[r2SCAN+rVV10] Na2AgTaS4 in I-42m, No. 121: volume of the conventional unit cell = 411.2 Å³, number of atoms in the cell = 16